Simulation summary

DFT-PBEsol run on Y2ScNa3O6 (C2/m) finished: unit cell volume (24 atoms) = 311.3 Å³
AM05 run on NbAl2 (Cmmm) finished: unit cell volume (Z = 4) = 190.3 Å³
DFT-PBEsol run on W2MoSi6 (C2/m) finished: unit cell volume = 240.9 Å³, number of atoms in the cell = 18
PET-OMat-S (machine-learned potential) run on Na6CS (P-6m2) finished: unit cell volume = 175.0 Å³, number of atoms in the cell = 8
GAM run on W3Mo (Pmm2) finished: unit cell volume = 128.7 Å³, number of atoms in the cell = 8, volume per atom = 16.09 Å³
DFT-PBEsol run on cubic cesium manganese chloride finished: unit cell volume = 125.3 Å³, number of atoms in the cell = 5
DFT-r2SCAN run on Mo2Ti2CN3 (R3m) finished: unit cell volume (hexagonal axes) = 238.3 Å³, number of atoms in the cell = 24
DFT-r2SCAN run on VFeCo4Ga2 (R-3m) finished: unit cell volume (hexagonal axes) = 279.8 Å³, number of atoms in the cell = 24
DFT-r2SCAN run on InNiSn (F-43m) finished: unit cell volume (Z = 4) = 235.2 Å³
rev-vdW-DF2 run on TaMoO4 (Pm) finished: unit cell volume = 71.73 Å³, number of formula units Z = 1, volume per atom = 11.96 Å³
DFT-r2SCAN run on Nb4C3N (Fmm2) finished: unit cell volume = 364.1 Å³, number of atoms in the cell = 32, volume per atom = 11.38 Å³
MACE-MPA-0 (machine-learned potential) run on Hf2VPd2 (I4/mmm) finished: unit cell volume (10 atoms) = 174.5 Å³, volume per atom = 17.45 Å³
rMS-RPBEl run on SrNbS3 (Pm-3m) finished: unit cell volume (Z = 1) = 115.0 Å³
DFT-PBEsol run on PtAu4Li4 (I4/mmm) finished: unit cell volume = 269.6 Å³, number of atoms in the cell = 18, volume per atom = 14.98 Å³
BLYP run on ZrW2HfC4 (C2/m) finished: unit cell volume (16 atoms) = 191.0 Å³, volume per atom = 11.93 Å³
PBEsol+D3(BJ) run on GaAl2P2As (P3m1) finished: unit cell volume = 124.9 Å³, number of formula units Z = 1, volume per atom = 20.81 Å³
DFT-r2SCAN run on TaNi5Pt6 (Cmmm) finished: unit cell volume (Z = 2) = 326.4 Å³, volume per atom = 13.60 Å³
DFT-PBEsol run on YTiCl6 (Fm-3m) finished: unit cell volume = 989.6 Å³, number of atoms in the cell = 32
PET-MAD-S 1.6 (machine-learned potential) run on delafossite copper scandium oxide (R-3m) finished: unit cell volume (hexagonal axes, Z = 3) = 152.5 Å³
DFT-r2SCAN run on TlReO4 (I41/a) finished: unit cell volume (Z = 4) = 438.0 Å³
DFT-r2SCAN run on LaInSe2 (P2_1) finished: unit cell volume = 220.0 Å³, number of formula units Z = 2
DFT-r2SCAN run on NiPtAl (Pnma) finished: unit cell volume = 156.6 Å³, number of formula units Z = 4
DFT-PBE run on YFeTe3 (Pm-3m) finished: unit cell volume (Z = 1) = 137.3 Å³
PET-OMat-S (machine-learned potential) run on Zr3In (P6_3/mmc) finished: unit cell volume (8 atoms) = 180.4 Å³, volume per atom = 22.55 Å³